Computed values

We ran r2SCAN with spin–orbit coupling on Ga3AsSe3 [Cm, No. 8] (remark: The undoped crystal's own electrons and holes change the coefficient by 10 μV/K or more up to 10¹⁸ per cm³ at 900 K, and the second set's often at heavier doping and lower temperature too. Those values hang on the gap, and on giving electrons and holes the same relaxation time. r2SCAN usually makes a gap too narrow. HSE06 gives these bands a gap of 1.31 eV) and found that its intrinsic carrier concentration at 600 K is 1.2e+16 cm^-3 and its intrinsic carrier concentration at 900 K is 3.2e+17 cm^-3.

When K2AgBi [Cmcm, No. 63] is calculated with r2SCAN with spin–orbit coupling (remark: The undoped crystal's own electrons and holes change the coefficient by 10 μV/K or more up to 10¹⁸ per cm³ at 900 K, and the second set's often at heavier doping and lower temperature too. Those values hang on the gap, and on giving electrons and holes the same relaxation time. r2SCAN usually makes a gap too narrow. HSE06 gives these bands a gap of 1.12 eV), the intrinsic carrier concentration at 600 K is 3e+15 cm^-3 and the intrinsic carrier concentration at 900 K is 2.1e+17 cm^-3.